Simulation summary

Al3 B1 N4 [Cm, No. 8]
functional: r2SCAN meta-GGA
mean atomic volume: 9 Å^3/atom

In1 O6 Sc1 Te1 [P-31c, No. 163]
functional: r2SCAN meta-GGA
shear modulus: 76.9 GPa
elastic modulus (E): 199 GPa
Poisson ratio: 0.30
density ρ: 5.87 g/cm³
bulk modulus: 157 GPa
universal anisotropy index A^U: 0.17

Ag2CdGeS4 [I-42m]
functional: r2SCAN meta-GGA
mean atomic volume: 23 Å^3/atom

C6H4N10S2Zn [C2/c, No. 15], hole carriers
functional: HSE06 + spin-orbit coupling
remark: The holes are so heavy that they may hop rather than move in bands, which the calculation assumes
max. power factor/τ (T = 300 K): 7.0 ×10¹⁰ W/(m K² s)
max. power factor/τ (T = 600 K): 8.9 ×10¹⁰ W/(m K² s)
max. power factor/τ (T = 900 K): 8.4 ×10¹⁰ W/(m K² s)

La2 Sn4 Y3 [P21/c, No. 14]
functional: r2SCAN meta-GGA
average net Bader charge per La atom: 1.41 e
average net Bader charge per Y atom: 1.55 e
average net Bader charge per Sn atom: -1.86 e

a-SiLaAlOx (Si:La:Al = 49:38:13)
functional: r2SCAN meta-GGA
remark: a learned potential made the glass
E_form: -3.284 eV atom⁻¹

In2 Li1 S2 Sb1 [I-4m2, No. 119]
functional: HSE06 hybrid DFT
calculated smallest valence-to-conduction band gap at the same k-point: 0.709 eV

CoPO4 (cobalt(III) phosphate) [Pc, No. 7]
functional: r²SCAN+U
3d orbital population per Co atom (occupied states): 6.8
occupied Co 3d band center relative to the valence band maximum: -4.52 eV
3p orbital population per P atom (occupied states): 1.0
occupied P 3p band center relative to the valence band maximum: -5.20 eV
2p orbital population per O atom (occupied states): 5.1
occupied O 2p band center relative to the valence band maximum: -3.00 eV

Al3O3N [R-3m], interstitial H, in the growth that favours it most
functional: r²SCAN with HSE06 band edges
formation energy (charge +1, Fermi level at VBM): -1.09 eV
formation energy (charge -1, Fermi level at VBM): 5.99 eV

C1 Hf1 Mo1 [P31m, No. 157]
functional: DFT (PBEsol)
remark: doubtful
ab-plane electron-phonon resistivity at room temperature: 96.73 micro-ohm cm
phonon contribution to the c-axis resistivity at room temperature: 105.9 micro-ohm cm
electron-phonon interaction constant lambda: 0.500
electron mean free path at room temperature: 3.061 nm

Ge1 Se4 Zn2 [I-42m, No. 121]
functional: r2SCAN meta-GGA
ion-clamped dielectric constant: 6.70
vibrational part of the static dielectric constant: 2.81
index of refraction: 2.59
birefringence: 0.067
normal-incidence reflectance below the band gap: 0.196
optical polarizability: 26.8 Å³ per formula unit

Al1 Si1 Sr1 [P-6m2, No. 187]
functional: r2SCAN meta-GGA
D(EF): 0.39 per eV per atom

Ga1 K3 O3 [C2/m, No. 12]
functional: r2SCAN meta-GGA
mean Bader basin volume V_Bader of K: 19.7 Å^3
mean Bader basin volume V_Bader of Ga: 9.8 Å^3
mean Bader basin volume V_Bader of O: 18.4 Å^3

Ta5 V1 [P4/mmm, No. 123], +3% [110] uniaxial strain, lateral dimensions fixed
functional: HSE06 hybrid DFT
frequency of the lowest Γ-point optical mode (negative values denote imaginary frequencies): 41.46 cm^-1

Cu3Al [Pnma]
functional: r2SCAN meta-GGA
R at λ = 450 nm: 41 %
R at λ = 550 nm: 73 %
R at λ = 633 nm: 82 %
R at λ = 650 nm: 82 %

KNaPtF6 [P312]
functional: r2SCAN meta-GGA
ΔEf: -2.3 eV atom⁻¹

Ba2Pb2Cu2TaO8Cl [P4/mmm]
functional: r2SCAN meta-GGA
mh* (ab plane): 0.51 m_e

Ti8Ge2C3N3 [P-3m1]
functional: r2SCAN meta-GGA
C11: 409 GPa
C12: 117 GPa
C13: 119 GPa
C33: 394 GPa
C44: 157 GPa
C14: 1.4 GPa

Ga1 Sn1 Zr6 [Pm-3, No. 200]
functional: r2SCAN meta-GGA
total magnetic moment per atom: 0.2 μB per atom

C2 Ge1 Si1 [P-4m2, No. 115]
functional: DFT-LDA
calculated band gap: 1.5 eV

P41212 SiO2(101) on P-3m1 MgCl2(0001)
functional: r²SCAN+rVV10 with HSE06 band edges
band offset VBM(SiO2) − VBM(MgCl2): -0.226 eV
band offset CBM(SiO2) − CBM(MgCl2): 0.328 eV

S4 Sn3 Sr1 [Pm, No. 6]
functional: r²SCAN and r²SCAN+rVV10
index of refraction (polarization at polar angle 18° from z, azimuth 180° from x): 3.111
index of refraction (polarization at polar angle 72° from z, azimuth 0° from x): 3.319
nb: 3.499

As2 Ba2 Cd1 [Cmc21, No. 36]
functional: r²SCAN and r²SCAN+rVV10
remark: signs depend on the cell's orientation
ionic contribution to the electro-optic coefficient r13: 0.64 pm/V
ionic contribution to the electro-optic coefficient r33: -1.79 pm/V
ionic contribution to the electro-optic coefficient r51: 0.26 pm/V
ionic contribution to the electro-optic coefficient r23: 0.58 pm/V
ionic contribution to the electro-optic coefficient r42: -0.03 pm/V

B4 Fe1 Mn2 [Pmmm, No. 47]
functional: r2SCAN meta-GGA
shear modulus: 180 GPa
elastic modulus (E): 430 GPa